* Zr3Ir2PtAl3 in P-62m: r2SCAN reflectance at a wavelength of 450 nm 51 %, reflectance at a wavelength of 550 nm 57 %, reflectance at a wavelength of 633 nm 57 %, reflectance at a wavelength of 650 nm 56 %
* PbTi3O7 in P2_1/m: r2SCAN Pb RMS displacement per axis at 0 K 0.036 Å, Ti RMS displacement per axis at 0 K 0.040 Å, O RMS displacement per axis at 0 K 0.057 Å
* Mg2NiIr in P4/mmm: r2SCAN magnetic moment per atom 0.0 μB per atom
* α-VIr in Cmmm, +2.4% uniaxial strain along [010], other dimensions held: PBEsol lowest zone-centre optic mode frequency (negative when imaginary) 116.0 cm-1
* ordered BaGa0.5Al0.5 in R3m, ε_biax = +4.5% in the (0001) plane: HSE06 lowest zone-centre optic mode frequency (negative when imaginary) 44.33 cm-1
* KHo2CuSe4 in Cmcm, at a temperature of 300 K: r²SCAN+rVV10 cubic force at classical thermal amplitudes (% of harmonic) 21, four-phonon share of heat-carrying phonon scattering in per cent 12, tunnelling contribution as a percentage of thermal conductivity 7
* Cd2Ta2O7 in Fd-3m, gallium at an interstitial site: the study of a defect (r²SCAN, against HSE06's band edges) defect formation enthalpy at mid-gap EF under the growth conditions most favourable to the defect -1.34 eV, midgap interstitial formation energy E_form relative to the elemental phase -2.39 eV
* Be2Zn5S5Se2 in R3m: PET-OMat-S (machine-learned potential) elastic tensor component C44 31.38 GPa, Poisson's ratio νH in the Hill approximation 0.284, longitudinal sound velocity vl (polycrystalline) 5.349 km/s, shear sound speed (polycrystalline) 2.938 km/s, ΘD (elastic) 362.3 K
* chalcopyrite CdGeP2 in I-42d, (001) surface, ending in half a plane of P over CdGe, from the bulk band edges: HSE06 surface ionization energy 5.7 eV
* Dy2Sn2O7 in Fd-3m: HSE06 ρ_calc 8.03 g/cm3, energy relative to the most stable decomposition products -63 meV per atom
* ordered W0.75Mo0.25STe in P3m1, (0001) biaxial strain, ε∥ = -3%, ε⊥ = 0: r²SCAN+D3(BJ) (remark: without LO-TO splitting) highest Γ-point phonon frequency 437 cm-1
* Th2Zn in I4/mcm: r2SCAN per-atom electron population of the occupied Th(6d) states 3.2, occupied Th 6d band center relative to the Fermi level -1.36 eV, per-atom electron population of the occupied Th(5f) states 0.4, occupied Th 5f band center relative to the Fermi level -0.80 eV, per-atom electron population of the occupied Zn(3d) states 9.9, occupied Zn 3d band center relative to the Fermi level -7.16 eV
* NbSi2/GaSb(110) contact: r2SCAN interfacial energy 1.53 J/m2
* SrCuHgF6 in C2: r2SCAN site-projected magnetic moment of Cu 0.77 μ_B
* K3Sc2AlSb3H3 in R3, keeping the Rb3Sc2AlSb3H3 lattice: HISS+SOC calculated energy gap 2.4 eV
* Lu2CoGa8 in P4/mmm: r2SCAN bulk modulus K 90 GPa
* Cs3Li2InSn3 in Pnma: HSE06 calculated energy gap 0.9 eV
* V5Si in Cmmm, (110) surface plane, outermost layer Si, subsurface V: r2SCAN work function φ 4.8 eV
* RbB4N4 in P-6m2: r2SCAN ρ_calc 1.71 g/cm3, energy relative to the most stable decomposition products 29 meV per atom, atomization energy per atom 6.16 eV per atom, density of states at the Fermi energy 0.09 per eV per atom
* C7H17Cl2F3N2O4Pt in P-1: r²SCAN+rVV10 heat of formation -0.6 eV per atom
* K3Na2AuP2 in P6_3/mmc: r²SCAN+rVV10 average partial charge on potassium by Bader partitioning 0.73 e, average partial charge on sodium by Bader partitioning 0.79 e, average partial charge on gold by Bader partitioning -0.73 e, average partial charge on phosphorus by Bader partitioning -1.52 e
* Mg2PdSn in P6_3/mmc: r2SCAN nearest-neighbour bond length d(Pd–Sn) 2.67 Å, nearest-neighbour bond length d(Mg–Pd) 2.79 Å
* LiY3Te4 in R-3m: r²SCAN+rVV10, from the optical spectrum free-carrier plasma energy 2.92 eV
* ScZr2Ir3 in P4/mmm: r2SCAN reflectance at a wavelength of 450 nm 40 %, reflectance at a wavelength of 550 nm 40 %, reflectance at a wavelength of 633 nm 58 %, reflectance at a wavelength of 650 nm 61 %